{"formula": "Eu2Mg17", "sg": "P63/mmc, no. 194", "xc": "DFT (r2SCAN)", "conventional cell volume (Z = 2) [Å³]": 954.9}
{"formula": "Cs2RbCd12As9", "sg": "Cmmm", "xc": "DFT-PBEsol", "unit cell volume [Å³]": 1277, "number of formula units Z": 2}
{"formula": "Li2ZrSnS4", "sg": "P2/c, no. 13", "xc": "r2SCAN+D3", "unit cell volume (Z = 2) [Å³]": 313.0}
{"formula": "VReO4", "sg": "I41md, no. 109", "xc": "r2SCAN+U", "volume of the unit cell (24 atoms) [Å³]": 256.8}
{"formula": "Cd2ZnSeS2", "sg": "Cmc21, no. 36", "xc": "HISS", "unit cell volume [Å³]": 580.1, "number of atoms in the cell": 24}
{"formula": "NbP", "sg": "P63/mmc, no. 194", "xc": "DFT-PBEsol", "volume of the conventional unit cell [Å³]": 75.45, "number of formula units Z": 2, "volume per atom [Å³]": 18.86}
{"formula": "Y2PtAu", "sg": "P21/m", "xc": "DFT (r2SCAN)", "unit cell volume [Å³]": 183.6, "number of atoms in the cell": 8}
{"formula": "Ga36Se35S", "sg": "P3m1, no. 156", "xc": "HSE06+D3", "cell volume V (72 atoms) [Å³]": 1697}
{"formula": "Pb3Sn2O7", "sg": "I4/mmm, no. 139", "xc": "SevenNet-l3i5 (machine-learned potential)", "conventional cell volume (24 atoms) [Å³]": 359.9}
{"formula": "Cr2NiSn3", "sg": "Cmmm, no. 65", "xc": "hybrid DFT (HSE06)", "remark": "doubtful", "volume of the unit cell [Å³]": 244.0, "number of formula units Z": 2}
{"formula": "CaO2", "sg": "Immm, no. 71", "xc": "PET-OMat-S (machine-learned potential)", "volume of the conventional unit cell (6 atoms) [Å³]": 78.74, "volume per atom [Å³]": 13.12}
{"formula": "LaRh4Sn", "sg": "F-43m, no. 216", "xc": "DFT (r2SCAN)", "unit-cell volume [Å³]": 428.6, "number of atoms in the cell": 24, "volume per atom [Å³]": 17.86}
{"formula": "Sr2Pd2In", "sg": "C2/c", "xc": "DFT-PBEsol", "unit-cell volume (Z = 4) [Å³]": 498.3, "volume per atom [Å³]": 24.91}
{"formula": "Zr2Pd2InBi", "sg": "I-42d", "xc": "DFT (r2SCAN)", "unit cell volume (24 atoms) [Å³]": 530.6, "volume per atom [Å³]": 22.11}
{"formula": "K3RbF2Cl2", "sg": "Pm, no. 6", "xc": "DFT-PBE", "unit cell volume [Å³]": 234.0, "number of formula units Z": 1, "volume per atom [Å³]": 29.26}
{"formula": "Na2BeSiO4", "sg": "Pca21, no. 29", "xc": "DFT (r2SCAN)", "unit-cell volume [Å³]": 665.6, "number of formula units Z": 8}
{"formula": "K4SbP2", "sg": "Cmcm, no. 63", "xc": "DFT-PBE", "unit-cell volume [Å³]": 955.5, "number of formula units Z": 4, "volume per atom [Å³]": 34.13}
{"formula": "Ba3SrMg4", "sg": "Im-3m", "xc": "DFT (r2SCAN)", "cell volume V [Å³]": 650.6, "number of formula units Z": 2, "volume per atom [Å³]": 40.66}
{"formula": "RuP4", "sg": "C2221, no. 20", "xc": "DFT (LDA)", "unit cell volume (20 atoms) [Å³]": 300.3}
{"formula": "NaCl-type CdS", "xc": "PBEsol+D3(BJ)", "volume of the conventional unit cell (8 atoms) [Å³]": 151.6}
{"formula": "Fe4ZnGaN2", "sg": "P-6m2, no. 187", "xc": "DFT-PBEsol", "remark": "doubtful: it relaxed to a cell whose proportions differ from the given one's by over 8%", "volume of the unit cell (8 atoms) [Å³]": 82.06}
{"formula": "EuGaN", "sg": "P4/nmm, no. 129", "xc": "DFT (r2SCAN)", "volume of the unit cell [Å³]": 101.4, "number of formula units Z": 2, "volume per atom [Å³]": 16.90}
{"formula": "Ag3SF2", "sg": "C2/m, no. 12", "xc": "DFT (r2SCAN)", "unit cell volume (Z = 2) [Å³]": 190.9}
{"formula": "LaLuAl4", "sg": "F-43m", "xc": "r2SCAN+rVV10", "conventional cell volume [Å³]": 496.1, "number of atoms in the cell": 24}
{"formula": "CsC4N3", "sg": "P-1, no. 2", "xc": "DFT-PBEsol", "remark": "doubtful: two programs disagree under PBEsol", "unit cell volume [Å³]": 382.8, "number of formula units Z": 2}
{"formula": "V3Ir5", "sg": "Amm2, no. 38", "xc": "MS1", "unit cell volume (Z = 2) [Å³]": 215.7}
{"formula": "AlTaO4", "sg": "Cmmm", "xc": "r2SCAN+rVV10", "unit-cell volume (12 atoms) [Å³]": 123.0}
{"formula": "Sr2AlS3", "sg": "P2/c, no. 13", "xc": "DFT (r2SCAN)", "unit cell volume (Z = 4) [Å³]": 631.7}
{"formula": "Rh3Te2", "sg": "R32, no. 155", "xc": "mBEEF", "cell volume V (hexagonal axes) [Å³]": 293.1, "number of atoms in the cell": 15, "volume per atom [Å³]": 19.54}
{"formula": "SrCuBiF", "sg": "P4/nmm, no. 129", "xc": "hybrid DFT (HSE06)", "conventional cell volume [Å³]": 176.0, "number of formula units Z": 2}
{"formula": "Y3AlN4", "sg": "R-3m, no. 166", "xc": "DFT-PBEsol", "unit-cell volume (hexagonal axes) [Å³]": 307.5, "number of formula units Z": 3}
{"formula": "rhombohedral LaCuO3", "xc": "WC", "unit-cell volume (hexagonal axes, Z = 6) [Å³]": 342.5}